First-principles data

Task: estimate the r²SCAN+U result for orthorhombic dysprosium orthoferrite (remark: 4f moments left out).
Answer: spin magnetic moment of Fe 3.93 μ_B